Computed values

With r2SCAN meta-GGA, we obtain for ScZr4TiSi4 (No. 83) a C16 of -5.4 GPa.
With r²SCAN+rVV10, we obtain for köttigite (Zn3(AsO4)2·8H2O) a C11 of 101 GPa, a C12 of 22.8 GPa, a C13 of 53.1 GPa, a C22 of 62.1 GPa, a C23 of 27.6 GPa and a C33 of 118 GPa.